First-principles data

crystal  space group  functional  reflectance (450 nm) [%]  reflectance (550 nm) [%]  reflectance (633 nm) [%]  reflectance (650 nm) [%]
Ir5 Mg2 P2 Zn1  P4/mbm, no. 127  r2SCAN  50  56  57  57
YMgCu4  F-43m  r2SCAN  50  61  69  70
A15 V₃Au  -  r2SCAN  59  62  61  61
Ag1 Ga7 La2  P4mm, no. 99  r2SCAN  61  60  62  62
Pt1 Rh2 Sc4 Sn1  R-3m, no. 166  r2SCAN  37  30  44  48
B1 Bi1 Hf2  P6₃/mmc, no. 194  r2SCAN  50  60  60  59
Ag8 Ga4 In1  C2/m, no. 12  r2SCAN  73  79  80  80
Cu5 Pd12 Sr2  R-3m, no. 166  r2SCAN  50  51  55  56
Ca1 P1 Pt1  P-6m2, no. 187  r2SCAN  43  55  59  59